{"formula": "CsRh₂Al₉", "sg": "P6/mmm", "xc": "r2SCAN", "unit cell volume (Z = 1) [Å³]": 234.5}
{"formula": "LuScH₄F₂", "sg": "I4/mmm", "xc": "r2SCAN", "cell volume V [Å³]": 263.9, "number of formula units Z": 2}
{"formula": "Sc₂CSb", "sg": "R3̄m", "xc": "r2SCAN", "volume of the conventional unit cell (hexagonal axes) [Å³]": 216.7, "number of formula units Z": 3}
{"formula": "NaScN₂I₂", "sg": "P4/mbm", "xc": "PET-OMat-S (machine-learned potential)", "cell volume (Z = 2) [Å³]": 359.4}
{"formula": "LiCd₃Ta₂Pd₁₈", "sg": "I4mm", "xc": "HSE06", "unit cell volume [Å³]": 746.8, "number of formula units Z": 2}
{"formula": "Nb₃Ru₆AlNi₂", "sg": "Immm", "xc": "r2SCAN", "volume of the unit cell [Å³]": 339.2, "number of formula units Z": 2}
{"formula": "AcHI", "sg": "R3̄m", "xc": "r²SCAN+rVV10", "unit cell volume (hexagonal axes) [Å³]": 538.9, "number of formula units Z": 6}
{"formula": "Mn₃Fe₈Si₅", "sg": "Pm3̄m", "xc": "r2SCAN", "unit-cell volume (Z = 1) [Å³]": 169.9, "volume per atom [Å³]": 10.62}
{"formula": "YNiGe", "sg": "P6₃/mmc", "xc": "PBEsol", "unit-cell volume (6 atoms) [Å³]": 106.0, "volume per atom [Å³]": 17.67}
{"formula": "HfTe3", "sg": "P21/m", "xc": "rev-vdW-DF2", "unit cell volume [Å³]": 239.4, "number of atoms in the cell": 8, "volume per atom [Å³]": 29.93}
{"formula": "Au₅Ge₂As₃", "sg": "Pnma", "xc": "r²SCAN+rVV10", "unit-cell volume (Z = 4) [Å³]": 810.8, "volume per atom [Å³]": 20.27}
{"formula": "Cd₃SSeTe", "sg": "Imm2", "xc": "r2SCAN", "unit-cell volume [Å³]": 356.0, "number of formula units Z": 2}
{"formula": "CsAuI₂Cl", "sg": "I4/mmm", "xc": "PBE", "conventional cell volume (Z = 4) [Å³]": 823.2, "volume per atom [Å³]": 41.16}
{"formula": "Mo3MnIr12", "sg": "P-6m2", "xc": "r2SCAN", "unit cell volume (Z = 1) [Å³]": 229.1}
{"formula": "Pd₂As", "sg": "Cmc2₁", "xc": "r2SCAN", "unit cell volume (24 atoms) [Å³]": 375.6}
{"formula": "NbGe2", "sg": "I4/mmm", "xc": "SevenNet-l3i5 (machine-learned potential)", "cell volume (Z = 2) [Å³]": 100.2, "volume per atom [Å³]": 16.69}
{"formula": "Cu₂ZnAlGa", "sg": "Fmm2", "xc": "SevenNet-l3i5 (machine-learned potential)", "unit cell volume [Å³]": 1193, "number of formula units Z": 16}
{"formula": "Ba3MgSb2O9", "sg": "P63/mmc", "xc": "B3LYP", "unit cell volume (30 atoms) [Å³]": 443.1}
{"formula": "beta-Y2Si2O7", "sg": "C2/m", "xc": "optB88-vdW", "volume of the unit cell [Å³]": 290.2, "number of formula units Z": 2, "volume per atom [Å³]": 13.19}
{"formula": "wulfenite (PbMoO₄)", "sg": "I4₁/a", "xc": "r2SCAN", "unit cell volume (Z = 4) [Å³]": 359.0}
{"formula": "Ta₂Ga", "sg": "P6₃/mmc", "xc": "PET-OMat-S (machine-learned potential)", "unit cell volume [Å³]": 102.4, "number of atoms in the cell": 6}
{"formula": "CuSbSeTe", "sg": "P3m1", "xc": "SevenNet-l3i5 (machine-learned potential)", "conventional cell volume (4 atoms) [Å³]": 108.4, "volume per atom [Å³]": 27.09}
{"formula": "Sb₂B₄O₈(C₂O₄)", "sg": "P1̄", "xc": "r²SCAN+rVV10", "volume of the conventional unit cell (20 atoms) [Å³]": 235.6}
{"formula": "RbKLu₂P₂O", "sg": "I4mm", "xc": "r2SCAN", "conventional cell volume [Å³]": 347.2, "number of atoms in the cell": 14}
{"formula": "TiNbO₄", "sg": "I4₁md", "xc": "r²SCAN+U", "unit cell volume (24 atoms) [Å³]": 273.6}
{"formula": "NbNi5Zn4", "sg": "P4/mmm", "xc": "r2SCAN", "conventional cell volume (10 atoms) [Å³]": 120.6}
{"formula": "Hf₄W₂SiGeO₁₆", "sg": "P4̄m2", "xc": "PET-OMat-S (machine-learned potential)", "conventional cell volume (24 atoms) [Å³]": 296.7}
{"formula": "Ba₂GeTe₂F₂", "sg": "P4̄m2", "xc": "PET-MAD-S 1.6 (machine-learned potential)", "unit cell volume [Å³]": 203.5, "number of formula units Z": 1}
{"formula": "LaBiO4", "sg": "C2/c", "xc": "PBEsol", "unit cell volume [Å³]": 351.7, "number of formula units Z": 4, "volume per atom [Å³]": 14.65}
{"formula": "inverse spinel MgGa₂O₄", "sg": "Imma", "xc": "PBE", "unit cell volume [Å³]": 294.2, "number of formula units Z": 4}
{"formula": "MoAu3Ni", "sg": "C2/c", "xc": "PBEsol", "conventional cell volume (Z = 4) [Å³]": 306.8}
{"formula": "TaV₂", "sg": "I4/mmm", "xc": "HSE06", "unit-cell volume (6 atoms) [Å³]": 88.67}